How well do first-principles methods describe CrB-type VB?

Entropy at 300 K
- experiment: 28 J/(mol K) (standard entropy, 298 K)
- calculated, GGA-PBEsol: 23.44 J/(K mol VB)
- calculated, r²SCAN: 23.46 J/(K mol VB)

Band gap
- experiment: 0 eV (metallic, no gap)
- calculated, optB88-vdW: 0.00 eV
- calculated, GGA-PBE: 0.00 eV
- calculated, mBEEF: 0.00 eV
- calculated, LAK: 0.00 eV
- calculated, r²SCAN+D3(BJ): 0.00 eV
- calculated, GGA-PBEsol: 0.00 eV
- calculated, rSCAN: 0.00 eV
- calculated, HISS: 0.00 eV
- calculated, r²SCAN+rVV10: 0.00 eV
- calculated, HSE: 0.00 eV
- calculated, LDA (VWN): 0.00 eV
- calculated, r²SCAN: 0.00 eV
- calculated, BEEF-vdW: 0.00 eV
- calculated, LDA: 0.00 eV

Density
- experiment: 5.6 g/cm³ (orthorhombic, theoretical density)
- experiment: 5.44 g/cm³ (CrB type, pycnometry)
- experiment: 5.62 g/cm³ (X-ray density)
- calculated, GGA-PBEsol: 5.792 g/cm³
- calculated, r²SCAN+rVV10: 5.74 g/cm³
- calculated, GGA-PBE: 5.65 g/cm³
- calculated, r²SCAN: 5.72 g/cm³

Melting point
- experiment: 2824 K
- experiment: 2570 °C, or 2843 K
- calculated, r²SCAN: 2983 K

Heat capacity at 300 K
- experiment: 36.02 J/(mol K) (heat capacity, 298 K)
- calculated, r²SCAN: 33.32 J/(K mol VB)
- calculated, GGA-PBEsol: 33.3 J/(K mol VB)